Computed values

Within r2SCAN, K4P4O8N4H4·4H2O in P21/c is found to have a r2SCAN gap without the coupling of 4.98 eV.
Within r2SCAN, CdS in Pm-3n is found to have a r2SCAN gap without the coupling of 1.78 eV. In the lab, CdS (wurtzite, P63mc) shows a band gap of 2.5 eV.
Within r2SCAN, KCa(CO3)F in P-6m2 is found to have a r2SCAN gap without the coupling of 4.97 eV.
Within r2SCAN, NaTl2Sc3F12 in R-3m is found to have a r2SCAN gap without the coupling of 5.80 eV.